compound & space group & method & volume of the conventional unit cell [Å³] & number of atoms in the cell & volume per atom [Å³] \\
\hline
TiPtZn2 & #216 & r²SCAN & 232.6 & 16 & 14.54 \\